Simulation summary

With r2SCAN meta-GGA, we obtain for MoNiIr (Imm2) a theoretical band gap of 0.00 eV. Calculations on InOsO4 (Pnc2) with HSE06 hybrid DFT yield a theoretical band gap of 1.84 eV. With HISS, we obtain for ZnS (Pmmn) a theoretical band gap of 3.84 eV. As measured, ZnS (β, F-43m) has a band gap of 3.6 eV (0 K). Calculations on Pb3SnSeTe2S (Pmm2) (ε_biax = -0.8% in the (001) plane) with GW (G0W0@HSE06) (remark: doubtful: the cells may differ in a second way, such as a distortion that only some of them made, so their differences needn't come from the stated change) yield a theoretical band gap of 0.43 eV. With HSE06 hybrid DFT, we obtain for CuInTeS (I212121) a theoretical band gap of 0.81 eV. Calculations on Y2MoO6 (P42/mnm) with r2SCAN meta-GGA yield a theoretical band gap of 2.31 eV. With HSE06 hybrid DFT, we obtain for MgZn4(Se2O4)(Se2O5)2(SeO3)2 (P1) a theoretical band gap of 3.29 eV. With MS-PBEl, we obtain for PbSn4CdSe6 (P2/m) (cell parameters taken from PbSn4ZnSe6) a theoretical band gap of 0.00 eV. With r2SCAN meta-GGA, we obtain for Yb2Ni12P7 (P-6) a theoretical band gap of 0.00 eV. Experimentally, it has a band gap of 0 eV (Zr2Fe12P7 type, a metal, no gap). Calculations on Zr3VSe8 (C2/m) with HSE06 hybrid DFT yield a theoretical band gap of 0.00 eV. Calculations on Y2SnGe (P21/m) with r2SCAN meta-GGA yield a theoretical band gap of 0.00 eV. Calculations on Mg2SnGeN4 (Pmn21) (uniaxially strained by -1% along [100]) with r2SCAN meta-GGA yield a theoretical band gap of 1.96 eV.